Simulation summary

CsIn(CO3)2 (R-3) by r2SCAN -> electron mass (in the ab plane) 0.62 m_e, electron mass (along c) 6.9 m_e
Ba4Ga2O7 (P21/c) by r2SCAN -> electron mass (at 30° from [101]) 0.41 m_e, electron mass (along b) 0.44 m_e, electron mass (at 16° from [10−1]) 0.45 m_e
BiRuS (P21/c) by r2SCAN -> electron mass (along b) 0.35 m_e, electron mass (at 8° from a) 0.60 m_e, electron mass (at 8° from the normal to the ab plane) 0.77 m_e
KDyP4O12 (C2/c) by r2SCAN -> electron mass (along b) 0.50 m_e, electron mass (at 17° from a) 0.52 m_e, electron mass (at 17° from the normal to the ab plane) 0.56 m_e
VO(H2PO2)2·H2O (C2/c) by r²SCAN+U+rVV10 -> electron mass (normal to the bc plane) 6.5 m_e, electron mass (along c) 29 m_e, electron mass (along b) 39 m_e
Cs2HPO3 (Pnma) by r2SCAN -> electron mass (along a) 1.1 m_e, electron mass (along b) 1.9 m_e, electron mass (along c) 3.7 m_e
MnHClF2 (P21/m) by r²SCAN+U+rVV10 -> electron mass (at 13° from the normal to the ab plane) 0.45 m_e, electron mass (at 13° from a) 0.54 m_e, electron mass (along b) 0.55 m_e
Rb2MgPa2Se6 (C2/m) by r²SCAN+rVV10 -> electron mass (along b) 4.5 m_e, electron mass (at 5° from a) 6.1 m_e, electron mass (at 5° from the normal to the ab plane) 48 m_e
TlMoO2F3 (Imma) by r²SCAN+rVV10 -> electron mass (along a) 2.8 m_e, electron mass (along c) 3.0 m_e, electron mass (along b) 4.1 m_e
KCmGeS4 (P21) by r²SCAN+rVV10 -> electron mass (along b) 0.74 m_e, electron mass (at 5° from a) 1.8 m_e, electron mass (at 5° from the normal to the ab plane) 10 m_e
RbTiSbO4 (P21/m) by r2SCAN -> electron mass (along b) 1.3 m_e, electron mass (at 9° from a) 2.2 m_e, electron mass (at 9° from the normal to the ab plane) 3.3 m_e
K4Er3ScO8 (R-3m) by r2SCAN -> electron mass (in the ab plane) 0.81 m_e, electron mass (along c) 0.84 m_e
rutile (TiO2) by r2SCAN -> electron mass (in the ab plane) 1.2 m_e, electron mass (along c) 0.89 m_e; vs lab value: TiO2 (anatase, I41/amd): electron mass 1 m_e (smallest effective mass, slightly oxygen-deficient), electron mass 1 m_e (single crystal)
RbK2CaI5 (Immm) by r²SCAN+rVV10 -> electron mass (along a) 0.38 m_e, electron mass (along c) 0.38 m_e, electron mass (along b) 0.44 m_e
K3Zr(SO4)F5·H2O (P21/c) by r2SCAN -> electron mass (at 13° from the normal to the bc plane) 27 m_e
NdCuW2O8 (P-1) by r2SCAN -> electron mass (at 12° from [011]) 1.0 m_e, electron mass (at 8° from [01−1]) 1.4 m_e, electron mass (at 8° from the normal to the bc plane) 5.7 m_e